compound; symmetry; functional; result
KNa2MnBr6; #1; r²SCAN+U+rVV10 shifted to the HSE06 gap; "calculated energy difference ΔE (absorption onset minus band gap) 0.03 eV; photon energy at which the direct absorption coefficient reaches 10 μm⁻¹ 1.69 eV; direct absorption coefficient at 589 nm 9.8 per μm; η_max of an ideal 0.5 μm thick solar cell (direct transitions only) 27.7 %"
TiNb5Sn2; #115; r2SCAN; "partial DOS of Ti 3d states at EF per eV and Ti atom 1.52; partial DOS of Nb 4d states at EF per eV and Nb atom 1.46; partial DOS of Sn 5s states at EF per eV and Sn atom 0.035; partial DOS of Sn 5p states at EF per eV and Sn atom 0.32"